| Crystal | Space group | Theory | Result |
|---|---|---|---|
| Ti-Nb-Ir compound Ti3NbIr2 | Cmmm, no. 65 | r2SCAN meta-GGA | imaginary part of the interband dielectric function at 0.5 eV 44; imaginary part of the interband dielectric function at 0.75 eV 42; imaginary part of the interband dielectric function at 1 eV 39; imaginary part of the interband dielectric function at 1.25 eV 42; imaginary part of the interband dielectric function at 1.5 eV 48; imaginary part of the interband dielectric function at 2 eV 39 |
| Zr2TaRh3 | Immm | r2SCAN meta-GGA | imaginary part of the interband dielectric function at 0.5 eV 46; imaginary part of the interband dielectric function at 0.75 eV 36; imaginary part of the interband dielectric function at 1 eV 30; imaginary part of the interband dielectric function at 1.25 eV 25; imaginary part of the interband dielectric function at 1.5 eV 25; imaginary part of the interband dielectric function at 2 eV 23 |
| La-Pt-Cu compound LaPt2Cu | R-3m, no. 166 | r2SCAN meta-GGA | imaginary part of the interband dielectric function at 3 eV 15; imaginary part of the interband dielectric function at 5 eV 7.3 |
| Ca-In-Al compound Ca2InAl | Amm2, no. 38 | r2SCAN meta-GGA | imaginary part of the interband dielectric function at 3 eV 7.0; imaginary part of the interband dielectric function at 5 eV 5.4 |
| Nb-Ni-Rh compound Nb6NiRh | Pm-3, no. 200 | r2SCAN meta-GGA | imaginary part of the interband dielectric function at 0.5 eV 124; imaginary part of the interband dielectric function at 0.75 eV 86; imaginary part of the interband dielectric function at 1 eV 75; imaginary part of the interband dielectric function at 1.25 eV 61; imaginary part of the interband dielectric function at 1.5 eV 52; imaginary part of the interband dielectric function at 2 eV 37 |
| Cu-Ag compound CuAg4 | C2/m, no. 12 | r2SCAN meta-GGA | imaginary part of the interband dielectric function at 3 eV 2.7; imaginary part of the interband dielectric function at 5 eV 4.0 |
| La3Ir2Pt2Ge4 (lanthanum iridium platinum germanide) | Immm, no. 71 | r2SCAN meta-GGA | imaginary part of the interband dielectric function at 3 eV 13; imaginary part of the interband dielectric function at 5 eV 9.5 |
| Nb-Mo compound NbMo8 | I4/mmm, no. 139 | r2SCAN meta-GGA | imaginary part of the interband dielectric function at 0.5 eV 44; imaginary part of the interband dielectric function at 0.75 eV 25; imaginary part of the interband dielectric function at 1 eV 25; imaginary part of the interband dielectric function at 1.25 eV 25; imaginary part of the interband dielectric function at 1.5 eV 31; imaginary part of the interband dielectric function at 2 eV 29 |
| Sr-Ni-Ir-Ga compound Sr2NiIr3Ga4 | P-4m2, no. 115 | r2SCAN meta-GGA | imaginary part of the interband dielectric function at 3 eV 11; imaginary part of the interband dielectric function at 5 eV 4.9 |
| Mg-Ni-Ga compound Mg3Ni2Ga9 | Immm, no. 71 | r2SCAN meta-GGA | imaginary part of the interband dielectric function at 0.5 eV 46; imaginary part of the interband dielectric function at 0.75 eV 45; imaginary part of the interband dielectric function at 1 eV 40; imaginary part of the interband dielectric function at 1.25 eV 54; imaginary part of the interband dielectric function at 1.5 eV 47; imaginary part of the interband dielectric function at 2 eV 33 |
| CaRu2CP | Cmcm | r2SCAN meta-GGA | imaginary part of the interband dielectric function at 3 eV 17; imaginary part of the interband dielectric function at 5 eV 7.2 |
| Sc-Zr-Rh compound ScZr3Rh12 | P4/mmm, no. 123 | r2SCAN meta-GGA | imaginary part of the interband dielectric function at 0.5 eV 21; imaginary part of the interband dielectric function at 0.75 eV 37; imaginary part of the interband dielectric function at 1 eV 65; imaginary part of the interband dielectric function at 1.25 eV 60; imaginary part of the interband dielectric function at 1.5 eV 41; imaginary part of the interband dielectric function at 2 eV 20 |
| Zr3NiC (zirconium nickel carbide) | Cmcm, no. 63 | r2SCAN meta-GGA | imaginary part of the interband dielectric function at 0.5 eV 59; imaginary part of the interband dielectric function at 0.75 eV 44; imaginary part of the interband dielectric function at 1 eV 34; imaginary part of the interband dielectric function at 1.25 eV 32; imaginary part of the interband dielectric function at 1.5 eV 29; imaginary part of the interband dielectric function at 2 eV 18 |
| Ba-Mg-Au-Zn compound BaMgAuZn2 | Imm2, no. 44 | r2SCAN meta-GGA | imaginary part of the interband dielectric function at 0.5 eV 72; imaginary part of the interband dielectric function at 0.75 eV 51; imaginary part of the interband dielectric function at 1 eV 39; imaginary part of the interband dielectric function at 1.25 eV 27; imaginary part of the interband dielectric function at 1.5 eV 23; imaginary part of the interband dielectric function at 2 eV 8.8 |
| Rh-Ga compound Rh2Ga9 | Pc, no. 7 | r2SCAN meta-GGA | imaginary part of the interband dielectric function at 0.5 eV 59; imaginary part of the interband dielectric function at 0.75 eV 44; imaginary part of the interband dielectric function at 1 eV 39; imaginary part of the interband dielectric function at 1.25 eV 40; imaginary part of the interband dielectric function at 1.5 eV 40; imaginary part of the interband dielectric function at 2 eV 36 |
| Y3SnTe2 (yttrium tin telluride) | Immm, no. 71 | r²SCAN+rVV10 | imaginary part of the interband dielectric function at 3 eV 8.5; imaginary part of the interband dielectric function at 5 eV 7.8 |
| Zr-Ti compound Zr4Ti3 | P6_3/m, no. 176 | r2SCAN meta-GGA | imaginary part of the interband dielectric function at 3 eV 16; imaginary part of the interband dielectric function at 5 eV 6.4 |
| Co2IrSb6 | P-31m | r2SCAN meta-GGA | imaginary part of the interband dielectric function at 3 eV 23; imaginary part of the interband dielectric function at 5 eV 8.1 |
| Sr-Ag-In compound Sr6Ag5In | Immm, no. 71 | r2SCAN meta-GGA | imaginary part of the interband dielectric function at 3 eV 6.6; imaginary part of the interband dielectric function at 5 eV 4.1 |
| RuZn2Si | P63/mmc | r2SCAN meta-GGA | imaginary part of the interband dielectric function at 3 eV 12; imaginary part of the interband dielectric function at 5 eV 11 |
| Y-Ag compound Y6Ag5 | Immm, no. 71 | r2SCAN meta-GGA | imaginary part of the interband dielectric function at 3 eV 5.8; imaginary part of the interband dielectric function at 5 eV 4.9 |
| BaNi5Si3 (barium nickel silicide) | Cmcm, no. 63 | r2SCAN meta-GGA | imaginary part of the interband dielectric function at 0.5 eV 67; imaginary part of the interband dielectric function at 0.75 eV 48; imaginary part of the interband dielectric function at 1 eV 35; imaginary part of the interband dielectric function at 1.25 eV 29; imaginary part of the interband dielectric function at 1.5 eV 26; imaginary part of the interband dielectric function at 2 eV 18 |
| Mg5InGa6 | Immm | r2SCAN meta-GGA | imaginary part of the interband dielectric function at 0.5 eV 110; imaginary part of the interband dielectric function at 0.75 eV 53; imaginary part of the interband dielectric function at 1 eV 52; imaginary part of the interband dielectric function at 1.25 eV 32; imaginary part of the interband dielectric function at 1.5 eV 24; imaginary part of the interband dielectric function at 2 eV 23 |
| PrAg2Si2 (praseodymium silver silicide) | I4/mmm, no. 139 | r2SCAN meta-GGA | imaginary part of the interband dielectric function at 3 eV 14; imaginary part of the interband dielectric function at 5 eV 9.6 |
| HfMnRu2 | P4/mmm | r2SCAN meta-GGA | imaginary part of the interband dielectric function at 0.5 eV 48; imaginary part of the interband dielectric function at 0.75 eV 39; imaginary part of the interband dielectric function at 1 eV 28; imaginary part of the interband dielectric function at 1.25 eV 27; imaginary part of the interband dielectric function at 1.5 eV 24; imaginary part of the interband dielectric function at 2 eV 20 |
| Li-Mg-Hg compound Li3MgHg2 | P-3m1, no. 164 | r2SCAN meta-GGA | imaginary part of the interband dielectric function at 3 eV 4.2; imaginary part of the interband dielectric function at 5 eV 4.0 |
| La-Pd-Zn compound La6PdZn5 | Cmmm, no. 65 | r2SCAN meta-GGA | imaginary part of the interband dielectric function at 3 eV 8.4; imaginary part of the interband dielectric function at 5 eV 7.7 |
| Hf6Rh7Al16 | Fm-3m | r2SCAN meta-GGA | imaginary part of the interband dielectric function at 0.5 eV 80; imaginary part of the interband dielectric function at 0.75 eV 44; imaginary part of the interband dielectric function at 1 eV 29; imaginary part of the interband dielectric function at 1.25 eV 18; imaginary part of the interband dielectric function at 1.5 eV 18; imaginary part of the interband dielectric function at 2 eV 15 |
| Mg-Zn-Ga compound MgZn4Ga4 | I4/mmm, no. 139 | r2SCAN meta-GGA | imaginary part of the interband dielectric function at 0.5 eV 168; imaginary part of the interband dielectric function at 0.75 eV 110; imaginary part of the interband dielectric function at 1 eV 58; imaginary part of the interband dielectric function at 1.25 eV 42; imaginary part of the interband dielectric function at 1.5 eV 27; imaginary part of the interband dielectric function at 2 eV 28 |
| Ba-Ni compound Ba2Ni | P6_3mc, no. 186 | r²SCAN+rVV10 | imaginary part of the interband dielectric function at 3 eV 7.0; imaginary part of the interband dielectric function at 5 eV 2.0 |
| Zr-Ti-Ni compound ZrTiNi4 | F-43m, no. 216 | r2SCAN meta-GGA | imaginary part of the interband dielectric function at 0.5 eV 72; imaginary part of the interband dielectric function at 0.75 eV 63; imaginary part of the interband dielectric function at 1 eV 62; imaginary part of the interband dielectric function at 1.25 eV 68; imaginary part of the interband dielectric function at 1.5 eV 45; imaginary part of the interband dielectric function at 2 eV 26 |
| La3PTe2 | C2/m, no. 12 | r²SCAN+rVV10 | imaginary part of the interband dielectric function at 3 eV 4.8; imaginary part of the interband dielectric function at 5 eV 9.1 |